Calculated properties

tetragonal SrPb2WO6 (I4/m) / r2SCANh / net magnetic moment 0.00 μB/formula unit
rhombohedral SrTh2(CN2)2N2 (R-3m) / r2SCAN / total magnetic moment 0.00 μB per formula unit
tetragonal PaCo2Si2 (I4/mmm) / r2SCAN / total spin moment per formula unit 0.00 μB
hexagonal NiAuBi3 (P6_3mc) / r2SCAN+rVV10 / net moment per formula unit 0.00 μB